[r²SCAN] VWFe (space group I4mm): ΔE_f = 0.10 eV per atom